crystal, observed, functional, ΔE_f [eV/atom]
B20 CrSi, formation enthalpy -60.41 kJ/mol (298.15 K), "MACE-MPA-0 (a learned potential that was trained on PBE), at its own relaxed structure and not DFT's", -0.3